First-principles data

crystal; space group; theory; remark; p type limit above valence band [eV]; n type limit below conduction band [eV]
PbFCl-type NdSF; -; r2SCAN with HSE06 band edges; -; 0.00; -1.51
rhombohedral Ba2SrWO6; R-3, No. 148; r2SCAN with HSE06 band edges; only lower bounds; 1.87; -0.13
MgZnSe2; P3m1; r2SCAN+rVV10 with HSE06 band edges; -; 0.07; -0.24